Computed values

Crystal & Space group & Case & Method & Enthalpy of formation [eV/atom] & experimental value \\
\hline
Li2CeNpS4 & P2/m & - & r2SCAN meta-GGA & -1.97 & - \\
UV30C30H & R-3 & - & r2SCAN meta-GGA & -0.52 & - \\
Cl6Li2RbY & No. 148 & - & r2SCAN meta-GGA & -2.36 & - \\
KYSeTe & R3m & - & r2SCAN meta-GGA & -1.86 & - \\
titanium vanadium silicide Ti$_{3}$V$_{2}$Si$_{3}$ & P6$_{3}$/mcm & - & r2SCAN meta-GGA & -0.80 & - \\
intermetallic Sc$_{6}$Co$_{5}$Rh & Cmmm & - & r2SCAN meta-GGA & -0.42 & - \\
silver gold germanide Ag$_{5}$Au$_{2}$Ge & Pbam & - & r2SCAN meta-GGA & 0.02 & - \\
tetragonal barium tungstate & - & starting from the C2/c structure & DFT (PBEsol) & -2.70 & formation enthalpy -2.91 eV/atom (298 K) \\